First-principles data

HSE06 + SOC run on In0.5Al0.25Ga0.25As/InP heterojunction, pseudomorphic on InP(001) finished: electron barrier from the first layer into the second = 0.062 eV, hole barrier from the first layer into the second = 0.309 eV, calculated first layer's gap = 1.013 eV, calculated second layer's gap = 1.384 eV
HSE06 + SOC run on Zn0.125Mg0.875S0.0625Se0.9375/Hg0.25Mg0.75S0.625Se0.375 heterojunction, pseudomorphic on InP(001) finished: electron barrier from the first layer into the second = -0.778 eV, hole barrier from the first layer into the second = -0.116 eV, calculated first layer's gap = 3.32 eV, calculated second layer's gap = 2.43 eV
a dielectric-dependent hybrid + SOC run on Ca0.5Pb0.5HfO3/KTa0.75Sb0.25O3 on Ca0.5Pb0.5HfO3(001) (remark: this method failed a lab check: barrier for electrons) finished: electron barrier from the first layer into the second = -1.406 eV
a dielectric-dependent hybrid + SOC run on Ba0.5Sr0.5Hf0.75Ti0.25O3/KTaO3 heterojunction, pseudomorphic on KTaO3(001) (remark: this method failed a lab check: barrier for electrons) finished: electron barrier from the first layer into the second = -0.787 eV
a dielectric-dependent hybrid + SOC run on CaSnxTi1−xO3 (x = 0.75)/K0.5Ag0.5Ta0.75Sb0.25O3 heterojunction, pseudomorphic on K0.5Ag0.5Ta0.75Sb0.25O3(001) (remark: this method failed a lab check: barrier for electrons) finished: electron barrier from the first layer into the second = -0.941 eV
HSE06 + SOC run on Ge/AlAs0.1875P0.8125 on Si0.0625Ge0.9375(110) (remark: this method failed a lab check: barrier for electrons) finished: electron barrier from the first layer into the second = -0.220 eV
a dielectric-dependent hybrid + SOC run on SrTiO3/SrGeO3 heterojunction, pseudomorphic on SrTiO3(001) (remark: this method failed a lab check: barrier for electrons) finished: electron barrier from the first layer into the second = -1.38 eV
HSE06 + SOC run on In0.8125Ga0.1875As/In0.6875Ga0.3125As on In0.6875Ga0.3125As(001) finished: electron barrier from the first layer into the second = 0.015 eV, hole barrier from the first layer into the second = 0.033 eV, calculated first layer's gap = 0.409 eV, calculated second layer's gap = 0.457 eV